Crystal; Symmetry; Functional; Result
distorted rutile MoO2; -; DFT-PBEsol; "cell volume V 130.2 Å³; number of formula units Z 4; volume per atom 10.85 Å³"
Au1 In2 Sc1; I4/mmm; DFT-r2SCAN; "unit cell volume (16 atoms) 336.0 Å³; volume per atom 21.00 Å³"
C1 N1 Zr2; C2/m; MACE-MPA-0 (machine-learned potential); "volume of the unit cell 304.6 Å³; number of atoms in the cell 24"
Gd1 Si1 Zn1; P-6m2; HISS; "volume of the conventional unit cell 60.43 Å³; number of atoms in the cell 3"
ScMn3Si; P4/nmm; DFT-r2SCAN; "cell volume 314.4 Å³; number of atoms in the cell 20"
GdCd4O(BO3)3; Cm; r2SCAN+D3; "unit cell volume 428.8 Å³; number of formula units Z 2"
Bi1 O3 Sb1; F-43m; DFT-PBE; conventional cell volume (80 atoms) 1531 Å³
antiperovskite Mg3AsN; Pm-3m; DFT-r2SCAN; unit cell volume (Z = 1) 74.55 Å³
wurtzite MgO; -; DFT-PBEsol; unit-cell volume (4 atoms) 47.44 Å³
Ge1 Ir1 O3; Pmma; DFT-r2SCAN; "unit cell volume 146.6 Å³; number of formula units Z 2"
Fe2AuGa; P4/mmm; DFT-PBEsol; volume of the unit cell (Z = 1) 54.34 Å³
Ca2 Rh1; I4/mcm; DFT-PBEsol; volume of the unit cell (Z = 4) 296.6 Å³
Be1 Mg1 Se4 Zn2; C2; DFT-HSE06; unit-cell volume (Z = 2) 354.5 Å³
Ag1 Ba2 Sr6; Fm-3m; r2SCAN+rVV10; volume of the conventional unit cell (36 atoms) 1948 Å³
Mn1 Si2 Zr1; Immm; DFT-r2SCAN; conventional cell volume (Z = 12) 711.4 Å³
BaSc2TiO6; R32; MACE-MPA-0 (machine-learned potential); "unit cell volume (hexagonal axes, Z = 3) 409.6 Å³; volume per atom 13.65 Å³"